formula	space group	system	method	Sommerfeld coefficient γ [mJ/(mol K²)]
tetragonal Co4Ga3Ge	P4/mmm	+1% strain along [110], no Poisson relaxation	PBEsol+DMFT	33.784
tetragonal Ca2CrO4	I4/mmm	+3% [110]/[001] shear strain	PBEsol+DMFT	37.170